Calculated properties

Compound, Space group, System, Functional, Result
CaIn₃Pd₄Sr₂, #21, -, r2SCAN meta-GGA, density of states within about 0.4 eV of the Fermi level 0.520 states/eV per atom
NbPd₁₀V, #12, -, BEEF-vdW, density of states within about 0.4 eV of the Fermi level 0.868 states/eV per atom; spin polarisation near the Fermi level 23.76 %; largest spin moment on one atom 1.414 μB
AgPdSr₂, #123, "Sr-site La (LaSr), site fraction 1/16", DFT (PBEsol), density of states within about 0.4 eV of the Fermi level 0.516 states/eV per atom
CsHg, #2, "Hg-site Al (AlHg) (7-fold site), site fraction 1/16", r2SCAN meta-GGA, density of states within about 0.4 eV of the Fermi level 0.696 states/eV per atom